{"formula": "α-aluminium fluoride", "sg": "R-3c, rhombohedral", "xc": "LDA", "average ε∞": 2.013, "polarization-averaged long-wavelength refractive index": 1.419, "optical birefringence (extraordinary minus ordinary)": 0.002, "observed": "refractive index = 1.376"}